Computed values

r²SCAN+U predicts that V4Si4O13 (space group No. 2) has a calculated lowest direct bandgap of 0.21 eV.